Simulation summary

CdPdF6 (R-3), Cd-on-Pd antisite defect (CdPd) / HSE06 (remark: further charges may be stable) / ε(0/-) − Ev: 1.44 eV / Ec − ε(0/-): 2.64 eV / ε(-/2-) − Ev: 2.62 eV / Ec − ε(-/2-): 1.46 eV
BaCaSi2 (Amm2) / r2SCAN / compression modulus: 39 GPa
VAs2 (I4/mmm) / PBEsol / cell volume per atom: 14.8 Å³ per atom
Bi3InTa4O16 (P1), hole-type charge carriers / r2SCAN + SOC / thermoelectric power at 900 K and a carrier density of 1e+18 cm⁻³: 739 μV K⁻¹ / thermoelectric power at 900 K and a carrier density of 1e+19 cm⁻³: 540 μV K⁻¹ / thermoelectric power at 900 K and a carrier density of 1e+20 cm⁻³: 342 μV K⁻¹ / thermoelectric power at 900 K and a carrier density of 1e+21 cm⁻³: 138 μV K⁻¹
Cs2Ba2OTe2 (I4/mmm) / r2SCAN / formation enthalpy: -1.92 eV atom⁻¹
BaIn4Ge2 (P42/mnm) / r2SCAN / CIELAB lightness: 89 / redness (a*): 0.00 / CIELAB b*: 1 / chroma in the CIE L*a*b* colour space: 1
SrCo3(P2O7)2 (P2_1/c), temp. 600 K / r2SCAN+U / κL: 1.8 W/(m·K) / lattice thermal conductivity without isotope scattering: 1.8 W/(m·K) / lattice contribution to the thermal conductivity with 100 nm grains: 1.6 W/(m·K) / lattice thermal diffusivity: 0.58 mm²/s / CV/V: 3.08 MJ/(m³ K) / anharmonic phonon linewidth as a percentage of phonon frequency (weighted by heat capacity): 4.1
rutile GeO2, Mn dopant on a Ge site (MnGe) / r2SCAN with HSE06 band edges / no. of unpaired electrons for defect charge 0: 3 / no. of unpaired electrons for defect charge -1: 4
NiRhP (P4/nmm), single tin impurity atom / r2SCAN (remark: it replaces P) / enthalpy of solution at saturation: 0.98 eV / relaxation volume ΔV_rel: 10.5 Å³ per solute atom
CdO (P63mc) / r2SCAN / F_vib(50 K): 46 meV per atom / F_vib(100 K): 42 meV per atom / F_vib(200 K): 25 meV per atom / F_vib(298 K): -1 meV per atom / F_vib(600 K): -121 meV per atom / F_vib(1000 K): -337 meV per atom
K3CePa3Se8 (R-3m) / r2SCAN+rVV10 / ħω_p: 0.97 eV / square root of the mean-square Fermi velocity: 1.58 ×10⁵ m/s / electrical resistivity times electron MFP: 85.8 ×10⁻¹⁶ Ω m² / plasma frequency along the direction where it is lowest: 0.76 eV / largest principal value of ωp: 1.06 eV / resistivity scaling figure of merit ρλ for the best axis: 72.4 ×10⁻¹⁶ Ω m²
CuIn4 (P4/mmm) / r2SCAN / ε2 at 3 eV excluding the intraband (Drude) term: 4.8 / ε2 at 5 eV excluding the intraband (Drude) term: 2.8
Na3SbO4 (P2/c) / r2SCAN / Bader partial charge averaged over Na sites: 0.87 e / Bader partial charge averaged over Sb sites: 2.94 e / Bader partial charge averaged over O sites: -1.38 e
Nb3S4 (P-3m1), 2D slab, 2 monolayers / HSE06+D3(BJ) / theoretical energy gap: 0.00 eV; vs expt.: bulk Nb3S4 (P63/m): band gap = 0 eV (a metal, no gap)
NpO3 (I4/mcm) / r2SCAN+U / energy above the convex hull: 0.0 meV per atom / mass density: 6.57 g/cm³
GaSbO3 (Cc) / r2SCAN / bulk modulus: 31.9 GPa